Formula; Symmetry; System; Theory; Remark; Result
Pt14CuGe; Cmmm; -; r2SCAN; -; "CIE 1976 lightness 88; CIELAB a* 0.00; b* 6; colour coordinate C* (CIELAB) 6"
BeCdSe2; Pmn2_1; -; PET-MAD-S 1.6 (machine-learned potential); -; lowest zone-center optical phonon frequency (negative if imaginary) 44.46 cm^-1
RbInBiH; R3m; -; r2SCAN+rVV10; -; "E above hull 10 meV/atom; cohesive energy (E_coh) 2.40 eV per atom; mass density 5.40 g/cc; spin-orbit-corrected formation energy per atom -0.300 eV per atom"
P6/mmm VB2(10-12) on P-421m BaS3(001); -; -; r2SCAN+rVV10 with HSE06 band edges; this method failed a lab check: a barrier's change between two metals on one substrate; "Schottky barrier to the conduction band 0.729 eV; Schottky barrier to the valence band 1.72 eV"
Ba6IrGa; Pm; -; r2SCAN; -; "mean Bader effective charge Q_B of Ba 0.43 e; mean Bader effective charge Q_B of Ir -1.89 e; mean Bader effective charge Q_B of Ga -0.70 e"
TiMn4Ga; C2/m; -; r2SCAN; -; highest spin moment in any atom-centred sphere 3.57 μB
NiPtO3; R-3; -; r2SCAN+U shifted to the HSE06 gap; -; "refractive index in the long-wavelength limit 2.53; high-frequency dielectric constant 6.40; refractive index at a wavelength of 589 nm 2.66; long-wavelength Δn 0.054; refractive-index anisotropy at 589 nm 0.054; V-number 15"
AgGa(SO4)2; C2/m; -; r2SCAN; -; static dielectric constant κ 8.0
Li4CoF6; Cmcm; -; r2SCAN+U; -; "electron effective mass m_n* (density of states) 14 mₑ; electron effective density of states (Nc) at room temperature 1.3e+21 cm^-3; energy distance to the next-lowest conduction band with the same spin orientation 0.00 eV; energy separation to the opposite-spin conduction band minimum 1.55 eV; hole effective mass 14 mₑ; density of states effective mass of holes 15 mₑ"
ZnGaAlTe2Se2; P1; -; r2SCAN and r2SCAN+rVV10; signs depend on the cell's orientation; "linear EO (Pockels) coefficient r31 0.38 pm/V; linear EO (Pockels) coefficient r33 -0.19 pm/V; linear EO (Pockels) coefficient r12 0.16 pm/V; linear EO (Pockels) coefficient r62 -0.12 pm/V; linear EO (Pockels) coefficient r61 0.10 pm/V; linear EO (Pockels) coefficient r21 -0.08 pm/V"
V6RuSi; Pm-3; -; r2SCAN; metallic, and in good metals electrons carry most of the heat; "bulk modulus divided by modulus of rigidity 2.23; v_l 7.17 km/s; transverse speed of sound 3.80 km/s; mean acoustic wave velocity 4.25 km/s; Debye temperature 537 K; κ_L,min 1.5 W/mK"
CdSnF6; R-3; electron transport; HSE06 + spin-orbit coupling; -; "max. power factor/τ (T = 300 K) 3.0 ×10¹⁰ W/(m K² s); max. power factor/τ (T = 600 K) 8.5 ×10¹⁰ W/(m K² s); max. power factor/τ (T = 900 K) 15 ×10¹⁰ W/(m K² s)"